Computed values

SevenNet-l3i5+D3(BJ) (machine-learned potential) predicts that rhombohedral MgCdSn2O6 (#146) has a conventional cell volume (hexagonal axes) of 369.3 Å³ and a number of formula units Z of 3.